| crystal | space group | case | functional | remark | surface energy σ [J m-2] |
|---|---|---|---|---|---|
| Heusler MnRh2Ge | - | (211) slab | r2SCAN | - | 1.77 |
| GaLiSiSe4 | Pc | (112) slab | r2SCAN | - | 0.45 |
| Bi2Se | P-3m1 | (0001) slab | r²SCAN+D4 | - | 0.20 |
| TiSnO4 | Cmmm | (100) surface | r2SCAN | - | 1.03 |
| Sr2OTe | P4/nmm | (113) slab | r2SCAN | perhaps lowered by a distortion | 0.36 |
| Mn4ZnO8 | R-3m | (0001) slab, outermost layer half a layer of Zn, subsurface 4 O | r2SCAN | - | 0.65 |
| Sc5CO5 | C2/m | (100) surface, 9.4 Å film | PBEsol | - | 2.49 |
| AlCr2TiC2 | P6_3/mmc | (10-12) slab | r2SCAN | - | 2.26 |
| MgTi3N | Pm-3m | (310) surface | r2SCAN | - | 2.20 |
| Sr3Ir | Cmcm | (041) surface | r²SCAN+rVV10 | - | 0.44 |
| Ir2Co13 | P-1 | (023) slab | r2SCAN | - | 2.28 |
| GaCuGe | F-43m | (110) slab, 6.1 Å thin film | LDA | doubtful: it includes the strain energy of another functional's geometry | 1.06 |